Task: estimate the PBEsol+DMFT result for the (010) surface of NbW2 (Cmmm) (13.5 Å film).
Answer: Sommerfeld coefficient γ 4.971 mJ/(mol K²)

Q: What does PBEsol+DMFT give for VRhCoIr (Pmmm)?
A: The Sommerfeld coefficient γ is 6.984 mJ/(mol K²).